First-principles data

Within HSE06, Ag$_{2}$Cu$_{2}$F$_{7}$ (space group Fd-3m) is found to have a computed band-gap energy of 0.00 eV.
Ag$_{2}$PdCl$_{2}$F$_{2}$ (space group Cmce) was studied in r²SCAN, where its c-axis hole effective mass equals 0.63 m_e, its hole effective mass along the b axis equals 0.99 m_e and its effective hole mass parallel to a equals 2.5 m_e.